First-principles data

Co2 Cu1 Ni1 [P2$_{1}$/m] ([100] axis strained uniaxially by -3%) was studied in PBEsol+DMFT, where its γ$_{el}$ equals 72.40 mJ/(mol K²).
Within PBEsol+DMFT, Al3 Ni2 Pt2 Si5 [Fmm2] is found to have a γ$_{el}$ of 8.02 mJ/(mol K²).
Within r2SCAN meta-GGA, C6 Cs2 K1 Mn1 N6 [P2$_{1}$/c] is found to have a vibrational entropy S$_{vib}$ at T = 50 K of 91 J/(mol K), a vibrational entropy S$_{vib}$ at T = 100 K of 195 J/(mol K), a vibrational entropy S$_{vib}$ at T = 200 K of 352 J/(mol K), a vibrational entropy S$_{vib}$ at T = 298 K of 467 J/(mol K), a vibrational entropy S$_{vib}$ at T = 600 K of 696 J/(mol K) and a vibrational entropy S$_{vib}$ at T = 1000 K of 878 J/(mol K).
Co1 Pt3 Si8 [Pm-3m] was studied in PET-OMAD-S (machine-learned potential), where its average linear CTE at 300 K equals 9.236 ppm/K, its overall Grueneisen parameter (T = 300 K) equals 1.825, its isobaric heat capacity at 300 K equals 265.3 J/(mol K) and its S at 298.15 K equals 297.2 J/(mol K).
Cl1 F1 Yb1 [P4/nmm] was studied in r2SCAN meta-GGA, where its vibrational entropy S$_{vib}$ at T = 50 K equals 11.1 J/(mol K), its vibrational entropy S$_{vib}$ at T = 100 K equals 33.9 J/(mol K), its vibrational entropy S$_{vib}$ at T = 200 K equals 72.0 J/(mol K), its vibrational entropy S$_{vib}$ at T = 298 K equals 98.7 J/(mol K), its vibrational entropy S$_{vib}$ at T = 600 K equals 149.1 J/(mol K) and its vibrational entropy S$_{vib}$ at T = 1000 K equals 186.9 J/(mol K).
Ni6 Ta1 Zn5 [Cmmm] was studied in r2SCAN meta-GGA, where its distance to the convex hull equals 35 meV atom⁻¹, its atomisation energy per atom equals 3.84 eV/atom, its N(E$_{F}$) equals 0.39 per eV per atom, its bare linear specific-heat coefficient γ$_{b}$ equals 11.0 mJ/(mol K²), its ρ equals 9.88 g/cc and its ΔH$_{f}$ (incl. SOC) equals -0.237 eV/atom.
Within r2SCAN meta-GGA, C1 Co3 Mo3 [Fd-3m] is found to have a C$_{v}$(50 K) of 35.0 J/(mol K), a C$_{v}$(100 K) of 89.6 J/(mol K), a C$_{v}$(200 K) of 135.1 J/(mol K), a C$_{v}$(298 K) of 152.6 J/(mol K), a C$_{v}$(600 K) of 168.0 J/(mol K) and a C$_{v}$(1000 K) of 172.2 J/(mol K).
Within r2SCAN meta-GGA, Ba2Au3Ga4Sn [P-4m2] is found to have a distance to the convex hull of 15 meV atom⁻¹, an atomisation energy per atom of 3.49 eV/atom, a N(E$_{F}$) of 0.46 per eV per atom, a bare linear specific-heat coefficient γ$_{b}$ of 10.9 mJ/(mol K²), a ρ of 8.94 g/cc and a ΔH$_{f}$ (incl. SOC) of -0.611 eV/atom.
Within PET-MAD, harmonic, at constant volume, on a structure that the potential relaxed and DFT didn't, Al2 B5 [C2/m] is found to have a harmonic vibrational heat capacity at T = 298 K using a machine-learning force field (MLFF) of 103.6 J/(mol K).
Within PET-MAD, harmonic, on a structure that the potential relaxed and DFT didn't, Al1 Ca1 Sn5 [R-3m] is found to have an edge ratio ν$_{high}$/ν$_{low}$ of the lowest-lying vibrational band gap predicted by an ML potential (1 for a gapless spectrum) of 1.08, a zero-point vibrational energy (ZPVE) from a machine-learning interatomic potential of 25.1 meV atom⁻¹ and a vibrational entropy at 298 K by a learned potential of 284.2 J/(mol K).
Within r2SCAN meta-GGA, B6 Cl1 K3 O10 [R3m] is found to have a vibrational entropy S$_{vib}$ at T = 50 K of 30 J/(mol K), a vibrational entropy S$_{vib}$ at T = 100 K of 100 J/(mol K), a vibrational entropy S$_{vib}$ at T = 200 K of 220 J/(mol K), a vibrational entropy S$_{vib}$ at T = 298 K of 322 J/(mol K), a vibrational entropy S$_{vib}$ at T = 600 K of 568 J/(mol K) and a vibrational entropy S$_{vib}$ at T = 1000 K of 790 J/(mol K).
S24 Ta14 Zn3 [P1] was studied in r2SCAN meta-GGA, where its distance to the convex hull equals 3 meV atom⁻¹, its atomisation energy per atom equals 5.73 eV/atom, its N(E$_{F}$) equals 0.05 per eV per atom, its bare linear specific-heat coefficient γ$_{b}$ equals 4.5 mJ/(mol K²), its ρ equals 7.79 g/cc and its ΔH$_{f}$ (incl. SOC) equals -1.172 eV/atom.
Al4 Cu2 Sc3 [C2/m] was studied in r2SCAN meta-GGA, where its distance to the convex hull equals 54 meV atom⁻¹, its atomisation energy per atom equals 4.26 eV/atom, its N(E$_{F}$) equals 0.63 per eV per atom, its bare linear specific-heat coefficient γ$_{b}$ equals 13.32 mJ/(mol K²) and its ρ equals 3.93 g/cc.
Within r2SCAN meta-GGA, C2 Li2 O4 [P2$_{1}$/c] is found to have a vibrational entropy S$_{vib}$ at T = 50 K of 7.2 J/(mol K), a vibrational entropy S$_{vib}$ at T = 100 K of 30.4 J/(mol K), a vibrational entropy S$_{vib}$ at T = 200 K of 80.0 J/(mol K), a vibrational entropy S$_{vib}$ at T = 298 K of 123.2 J/(mol K), a vibrational entropy S$_{vib}$ at T = 600 K of 224.0 J/(mol K) and a vibrational entropy S$_{vib}$ at T = 1000 K of 312.8 J/(mol K).
BaSi6ON8 [Imm2] was studied in r2SCAN meta-GGA, where its C$_{v}$(50 K) equals 27 J/(mol K), its C$_{v}$(100 K) equals 70 J/(mol K), its C$_{v}$(200 K) equals 160 J/(mol K), its C$_{v}$(298 K) equals 229 J/(mol K), its C$_{v}$(600 K) equals 333 J/(mol K) and its C$_{v}$(1000 K) equals 371 J/(mol K).
melt-quenched amorphous Ag$_{22}$In$_{7}$Se$_{71}$ was studied in r2SCAN+rVV10 (remark: a learned potential made the glass), where its S$_{vib}$ at T = 300 K equals 5.46 k_B per atom and its E$_{ZPE}$ equals 21.8 meV atom⁻¹.